Compound; Symmetry; Method; Lowest zone-center optical phonon frequency (negative if imaginary) [cm-1]; e-ph resistivity at 300 K (I ∥ ab) [μΩ·cm]; c-axis ρ_e-ph at 300 K [μΩ·cm]; e-ph coupling constant; Electron mean free path λ (300 K) [nm]
PtCuAl; P3m1, no. 156; DFT-r2SCAN; 85.22; 9.725; 7.859; 0.399; 9.832